Cu3CrS4 (P-43m) was studied in r²SCAN, where its magnetic moment equals 0.1 μB per atom. Within GGA-PBEsol, rhombohedral Ti₄Cr₃C₂N₅ (R3m) is found to have a magnetic moment of 0.4 μB per atom. Within GGA-PBEsol, orthorhombic MgVO₃ (Cmcm) (+0.8% biaxial strain in the (100) plane) is found to have a magnetic moment of 0.2 μB per atom. cubic Cu₃Co₃Te₂O₁₂ (I2₁3) was studied in r²SCAN+U, where its magnetic moment equals 0.3 μB per atom.